Computed values

Y₂ScIn₂ [Immm] was studied in r2SCAN meta-GGA, where its average Bader charge of Y equals 1.50 e, its average Bader charge of Sc equals 1.11 e and its average Bader charge of In equals -2.05 e.
Ag₃Cu₂Se₄ [P1̄] was studied in r2SCAN meta-GGA, where its average Bader charge of Ag equals 0.37 e, its average Bader charge of Cu equals 0.45 e and its average Bader charge of Se equals -0.50 e.
Within r2SCAN meta-GGA, La₄CuIn [C2/c] is found to have an average Bader charge of La of 0.71 e, an average Bader charge of Cu of -1.20 e and an average Bader charge of In of -1.64 e.
Within r2SCAN meta-GGA, Y₂Fe₂Rh₂IrB₄ [Fmmm] is found to have an average Bader charge of Y of 1.78 e, an average Bader charge of Fe of -0.11 e, an average Bader charge of Rh of -0.37 e, an average Bader charge of Ir of -0.96 e and an average Bader charge of B of -0.41 e.
Li₄CrRhO₆ [P1] was studied in r2SCAN+U, where its average Bader charge of Li equals 0.90 e, its average Bader charge of Cr equals 2.03 e, its average Bader charge of Rh equals 1.59 e and its average Bader charge of O equals -1.21 e.
Within r2SCAN+rVV10, La4SnAs2S [P2/m] is found to have an average Bader charge of La of 1.61 e, an average Bader charge of Sn of -1.60 e, an average Bader charge of As of -1.70 e and an average Bader charge of S of -1.44 e.
Within r2SCAN meta-GGA, Sc6Mg2C [Fm-3m] is found to have an average Bader charge of Sc of 1.02 e, an average Bader charge of Mg of -1.37 e and an average Bader charge of C of -2.67 e.
Within r2SCAN meta-GGA, NaZn₂(SeO₃)₂(OH) [Pnma] is found to have an average Bader charge of Na of 0.89 e, an average Bader charge of Zn of 1.41 e, an average Bader charge of H of 0.59 e, an average Bader charge of Se of 2.04 e and an average Bader charge of O of -1.20 e.
Sc₃RuC₄ [Immm] was studied in r2SCAN meta-GGA, where its average Bader charge of Sc equals 1.68 e, its average Bader charge of Ru equals -0.16 e and its average Bader charge of C equals -1.22 e.
Ag₂HgSnI₆ [P1] was studied in r2SCAN+rVV10, where its average Bader charge of Ag equals 0.36 e, its average Bader charge of Hg equals 0.42 e, its average Bader charge of Sn equals 0.97 e and its average Bader charge of I equals -0.35 e.
Ni₃InSnS₂ [R3̄m] was studied in r2SCAN meta-GGA, where its average Bader charge of Ni equals 0.06 e, its average Bader charge of In equals 0.67 e, its average Bader charge of Sn equals 0.66 e and its average Bader charge of S equals -0.76 e.
CaPtAl₆ [P4/mmm] was studied in r2SCAN meta-GGA, where its average Bader charge of Ca equals 1.36 e and its average Bader charge of Al equals 0.55 e.